At the DFT-r2SCAN level, Pt2Al3 (P-3m1) shows a volume of the conventional unit cell of 79.70 Å³, a number of formula units Z of 1 and a volume per atom of 15.94 Å³.

According to BLYP, Ni<sub>2</sub>ZrAl (#225) has a unit-cell volume (Z = 4) of 238.7 Å³ and a volume per atom of 14.92 Å³.

At the DFT-PBEsol level, CaZnCdGaAl (#5) shows a conventional cell volume (Z = 2) of 201.0 Å³.

At the PET-OMAD-S (machine-learned potential) level, hexagonal WC (#187) shows a unit cell volume (Z = 1) of 20.63 Å³.

At the DFT-PBEsol level, Ni<sub>2</sub>AuAl (#216) shows a cell volume of 204.8 Å³, a number of formula units Z of 4 and a volume per atom of 12.80 Å³.

According to DFT-r2SCAN, Sr4TiO6 (R-3c) has a unit cell volume (hexagonal axes) of 977.5 Å³ and a number of atoms in the cell of 66.

According to MACE-MPA-0 (machine-learned potential), Pt<sub>3</sub>Co<sub>7</sub> (#38) has a cell volume (Z = 2) of 251.0 Å³ and a volume per atom of 12.55 Å³.

According to rVV10, Ta2MoS5Se (Cm) has a volume of the unit cell (Z = 2) of 358.2 Å³.

At the HSEsol level, Cs2InSbCl6 (Fm-3m) shows a unit cell volume (Z = 4) of 1370 Å³.

According to DFT-r2SCAN, TaRh<sub>6</sub>In<sub>5</sub> (#160) has a cell volume V (hexagonal axes) of 654.1 Å³ and a number of formula units Z of 3.

At the HSE06+D3 level, CS<sub>2</sub> (#60) shows a unit cell volume of 363.8 Å³ and a number of atoms in the cell of 12.

At the DFT-PBEsol level, AgIn<sub>3</sub>Sb<sub>2</sub>Se<sub>2</sub> (#115) shows a volume of the conventional unit cell (8 atoms) of 247.3 Å³.

According to DFT (LDA), CsZnTlF4 (I4mm) has a cell volume of 234.6 Å³ and a number of formula units Z of 2.

At the DFT-r2SCAN level, Ti9SbS16 (P-3m1) shows a unit cell volume (Z = 1) of 509.9 Å³ and a volume per atom of 19.61 Å³.

According to DFT-r2SCAN, Bi<sub>2</sub>MgTiO<sub>6</sub> (#14) has a volume of the conventional unit cell (20 atoms) of 241.0 Å³.

According to DFT-PBE, zinc-blende CdTe (#216) has a volume of the conventional unit cell of 289.8 Å³ and a number of atoms in the cell of 8.

According to r²SCAN+rVV10, CdIn2S4 (I-4) has a conventional cell volume of 356.7 Å³ and a number of formula units Z of 2.

At the r²SCAN+D3(BJ) level, CsCl-type LiMg shows a cell volume V (Z = 1) of 39.17 Å³ and a volume per atom of 19.58 Å³.

At the DFT-r2SCAN level, K<sub>2</sub>La<sub>2</sub>O(BO<sub>3</sub>)<sub>2</sub> (#14) shows a unit cell volume of 736.8 Å³ and a number of formula units Z of 4.

According to DFT-PBEsol, Cd<sub>5</sub>ZnS<sub>5</sub>Te (#8) has a unit cell volume of 546.7 Å³, a number of formula units Z of 2 and a volume per atom of 22.78 Å³.

According to DFT-r2SCAN, Li<sub>5</sub>Ni<sub>4</sub>GaTi<sub>2</sub>O<sub>12</sub> (#5) has a cell volume of 417.1 Å³, a number of formula units Z of 2 and a volume per atom of 8.690 Å³.

At the DFT-r2SCAN level, CaFeIn<sub>3</sub>O<sub>4</sub> (#8) shows a unit cell volume (144 atoms) of 2028 Å³.

At the DFT-r2SCAN level, Li<sub>4</sub>Ca<sub>3</sub>P<sub>4</sub> (#71) shows a unit cell volume of 391.4 Å³ and a number of atoms in the cell of 22.

At the optB88-vdW level, Rh<sub>4</sub>NiPtAl<sub>6</sub> (#139) shows a conventional cell volume (Z = 2) of 330.3 Å³.

According to PET-OMat-S+D3(BJ) (machine-learned potential), AuSi<sub>2</sub>P<sub>3</sub> (#44) has a cell volume V (12 atoms) of 225.8 Å³.

At the WC level, Sr2AlAu (Amm2) shows a volume of the conventional unit cell of 243.3 Å³, a number of atoms in the cell of 8 and a volume per atom of 30.42 Å³.

At the GFN1-xTB (tight binding) level, B<sub>2</sub>NP (#187) (remark: doubtful: it relaxed to a cell whose proportions differ from the given one's by over 8%) shows a unit-cell volume (Z = 1) of 46.96 Å³.

At the DFT-PBEsol level, BaOsRuO<sub>6</sub> (#149) (remark: doubtful) shows a unit cell volume of 132.8 Å³, a number of atoms in the cell of 9 and a volume per atom of 14.75 Å³.

At the DFT-PBEsol level, Li<sub>2</sub>Ga<sub>2</sub>Se<sub>3</sub>Te (#5) shows a unit cell volume of 391.1 Å³ and a number of formula units Z of 2.

According to DFT-r2SCAN, InGa<sub>2</sub>B<sub>2</sub>Bi<sub>5</sub> (#160) has a unit cell volume (hexagonal axes, 30 atoms) of 860.3 Å³.

At the HSE06+D3 level, Bi<sub>4</sub>O<sub>4</sub>Se<sub>3</sub> (#8) shows a unit cell volume (Z = 2) of 412.7 Å³.

According to PBE+U, LiFe<sub>2</sub>IO<sub>6</sub> (#162) has a volume of the unit cell (Z = 1) of 110.9 Å³.